{"compound": "AgSrBa2", "space_group": "Pnma", "system": "(100) surface, 8.5-Å-thick slab", "method": "PBEsol", "electronic DOS in a window of about ±0.2 eV centered on the Fermi energy [states/eV per atom]": 1.214}
{"compound": "AlGaCaS4", "space_group": "Cmcm", "method": "PBEsol", "remark": "doubtful", "reciprocal of the direction-averaged inverse hole effective mass [m_0]": 1.318}
{"compound": "InAg2Y8", "space_group": "C2/m", "method": "r²SCAN", "C46 [GPa]": -3.7}
{"compound": "Rh5Al", "space_group": "Cmmm", "system": "Zn substituting for Al, 1 in 6", "method": "HSE06", "energy of substitution [eV]": 1.7}